Calculated properties

Compound; Symmetry; Functional; Density of states at the Fermi level [per eV per atom]
calcium platinum gallium germanide (Ca2Pt2Ga3Ge); Cm; r2SCAN; 0.34
Ba3Fe2O7; I4/mmm; r²SCAN+U; 0.18
cobalt indium arsenide (CoInAs); Pmn2_1; r2SCAN; 0.39
magnesium silver antimonide (MgAg2Sb); P4/mmm; r2SCAN; 0.22
SmTl; P4/mmm; r2SCAN; 0.58
DyRu2Ge2; I4/mmm; r2SCAN; 0.43
Nb14RhSn; Cmmm; r2SCAN; 0.92
intermetallic NpGa4; Imma; r2SCAN; 0.28
intermetallic CrCo2Ni9; P4/mmm; r2SCAN; 1.09
intermetallic CrCo; Cm; r2SCAN; 1.11
Fe2P3S; Pm; r2SCAN; 0.18
Pd13Ga5; C2/m; r2SCAN; 0.24
strontium scandium phosphide (SrScP); P4/nmm; r²SCAN+rVV10; 0.47
zirconium tantalum sulfide (ZrTaS4); P2/m; r²SCAN+rVV10; 0.36
intermetallic Sc2CoPt; P4/mmm; r2SCAN; 0.38
Sc8Ge3PS4; R-3m; r2SCAN; 0.20
zirconium telluride (Zr3Te); P4_2/n; r2SCAN; 0.75
intermetallic Sr2NiZn6Ga; R-3m; r2SCAN; 0.44
NaTl3Tc2O8; C2/m; r2SCAN; 0.13
Ba6Zn2In; Immm; r2SCAN; 0.67
sodium manganese osmium oxide (Na2MnOsO6); I4/m; r²SCAN+U; 0.25
Li2RuO3 (lithium ruthenate); C2/m; r2SCAN; 0.024
intermetallic SrCa2Ag6; P6/mmm; r2SCAN; 0.35
intermetallic Hf3Nb3Sn2; R32; r2SCAN; 1.26
yttrium cobalt germanide (YCoGe); Pnma; r2SCAN; 0.46
intermetallic MgCrRh6; P4/mmm; r2SCAN; 1.00
intermetallic Mg5In2Sn2; C2/m; r2SCAN; 0.36
La4SbAsSe2; P2/m; r²SCAN+rVV10; 0.40
ordered Sr0.75Ca0.25Zn; P4/mmm; r2SCAN; 0.67
SrReON2; P1; r2SCAN; 0.17
intermetallic Gd2MgTl; Fm-3m; r2SCAN; 0.17
Ce2Pt2Cd; P4/mbm; r2SCAN; 1.17